Computed values

Crystal; Symmetry; Case; Theory; r2SCAN work of adhesion to Pt(111) [J/m^2]; Adhesion-to-cohesion ratio for contact with platinum (111) at the r²SCAN level; r2SCAN interface energy with Pt(111) [J/m^2]
Tl2SrO4; Pnma; partner: Pt(111); DFT-r2SCAN; 1.90; 0.56; 0.79